- Sc2Ir (Fd-3m): r²SCAN one-dimensional r.m.s. amplitude of vibration of scandium atoms at 0 K 0.047 Å, one-dimensional r.m.s. amplitude of vibration of iridium atoms at 0 K 0.035 Å
- MgNi9Sb2 (P4/mmm), 121Sb Mössbauer parameters: r²SCAN Sb isomer shift δ (vs. InSb) 2.85 mm/s, Sb quadrupole interaction eQV_zz -0.93 mm/s, main component Vzz of the EFG tensor at Sb 2.13 ×10²¹ V/m², EFG asymmetry parameter η at the Sb site 0.00
- BaCdGeSe4 (Ama2): r2SCAN+rVV10 splitting of the top two valence bands 0.03 eV
- Be4IrIn (F-43m): GGA-PBEsol Hill shear modulus 110.6 GPa, Young's modulus (Voigt–Reuss–Hill average) 274.3 GPa, elastic stiffness c11 329.0 GPa, elastic stiffness c12 99.67 GPa, elastic stiffness c44 107.9 GPa, Poisson's ratio (Hill) 0.240
- Ca2AlGaSn2H2 (P3m1): MACE-MPA-0 (machine-learned potential) (remark: without LO-TO splitting) maximum zone-center phonon frequency (no LO-TO splitting) 1389 cm-1
- Ta2W4Mo (R-3m): r²SCAN ε1 at 633 nm -1.0, imaginary permittivity ε″ at 633 nm 26
- Ba4Pd4Li3AgZn4 (R3m): GGA-PBEsol average volume per atom 24 Å3/atom
- pentlandite-type Co8RuS8: HSE06 theoretical Eg (direct) 0.30 eV
- Sr2MgSbAs (Cmc21): r2SCAN+rVV10 density-of-states mass of conduction electrons 0.50 mₑ, 300 K effective density of conduction-band states NC 9e+18 per cm³, E_CB2 − E_CB1 0.49 eV, hole effective mass mh* 0.64 mₑ, hole DOS effective mass 0.86 mₑ, effective density of states in the valence band at 300 K 2e+19 per cm³
- ZnGaON (Pmc21): r²SCAN ω_max 779 cm-1, highest longitudinal-optic mode frequency at the Brillouin zone centre 779 cm-1, first moment of the normalized phonon density of states 365 cm-1, first-moment Debye temperature 700 K, widest gap in the phonon density of states 13 cm-1, zero-point energy (ZPE) 67.9 meV atom⁻¹
- CsPaWO6 (Imma): r²SCAN density-of-states mass of conduction electrons 1.7 mₑ, 300 K effective density of conduction-band states NC 5.4e+19 per cm³, E_CB2 − E_CB1 0.07 eV, hole effective mass mh* 3.9 mₑ, hole DOS effective mass 7.6 mₑ, effective density of states in the valence band at 300 K 5.3e+20 per cm³
- tetradymite-type Bi2Se2Te: vdW-DF-cx electron band mass 0.14 mₑ
- Ba2LaTaO6 (C2/m), point defect Zr_La: r2SCAN with HSE06 band edges (remark: further charges may be stable) (+/0) level relative to the valence band maximum 4.95 eV
- calcite-type InBO3: r2SCANh theoretical Eg (direct) 5.06 eV, theoretical Eg^SOC 4.57 eV, mass per unit volume 5.54 g/cm^3, decomposition energy ΔEd (compound minus competing phases) -96 meV atom⁻¹ [observed: band gap = 5.3 eV (calcite type, powder)]
- Cd3SbI3 (Pm-3m): PET-OMat-S (machine-learned potential) average volume per atom 34 Å3/atom
- IrAuIn4 (P4/mmm): r²SCAN number of electrons in occupied 5d states per Ir atom 8.2, centroid of the occupied Ir 5d PDOS (EF = 0) -2.40 eV, number of electrons in occupied 5d states per Au atom 9.5, centroid of the occupied Au 5d PDOS (EF = 0) -5.33 eV, number of electrons in occupied 5s states per In atom 1.1, centroid of the occupied In 5s PDOS (EF = 0) -5.85 eV